Task: estimate the PET-OMat-S (machine-learned potential) result for orthorhombic Cd₂S₅SeTe₂Zn₆ [Cmm2, #35].
Answer: volume of the unit cell 777.1 Å³ and number of atoms in the cell 32

Q: What does DFT (r2SCAN) give for orthorhombic strontium nickel hydride Sr₂NiH₄ [Pnma, #62]?
A: The conventional cell volume (28 atoms) is 373.2 Å³ and the volume per atom is 13.33 Å³.

Q: What does r²SCAN+rVV10 give for orthorhombic cesium manganese selenide Cs₂MnSe₂ [Ibam, #72]?
A: The unit-cell volume (20 atoms) is 711.8 Å³.

Task: estimate the PET-MAD-S 1.6 (machine-learned potential) result for TiNbCN [P3m1].
Answer: cell volume (8 atoms) 86.31 Å³

Q: What does r²SCAN+U+rVV10 give for monoclinic potassium cobalt manganese chloride KCoMnCl₅ [C2/c, #15]?
A: The volume of the conventional unit cell is 814.1 Å³ and the number of formula units Z is 4.

Q: What does DFT (PBEsol) give for tetragonal As₂In₄PSb [I-42m, #121]?
A: The cell volume is 462.7 Å³ and the number of formula units Z is 2.

Q: What does DFT (r2SCAN) give for perovskite GaGdO₃?
A: The volume of the unit cell (Z = 4) is 224.4 Å³.

Q: What does DFT (PBEsol) give for ZrAg2Zn [Fm-3m]?
A: The unit cell volume (16 atoms) is 275.2 Å³ and the volume per atom is 17.20 Å³.

Task: estimate the DFT (PBEsol) result for cubic barium zirconium titanium oxide Ba₂ZrTiO₆ [Fm-3m, #225].
Answer: cell volume 544.6 Å³ and number of formula units Z 4

Q: What does r²SCAN-L give for Ta2WAl [Fm-3m]?
A: The unit-cell volume is 269.9 Å³ and the number of atoms in the cell is 16.

Task: estimate the r²SCAN+rVV10 result for orthorhombic barium yttrium selenide BaY₂Se₄ [Pnma, #62].
Answer: unit-cell volume (Z = 4) 803.9 Å³

Q: What does DFT (PBEsol) give for hexagonal indium niobium carbide InNbC₂ [P6₃mc, #186] (remark: doubtful)?
A: The unit cell volume (Z = 2) is 119.9 Å³.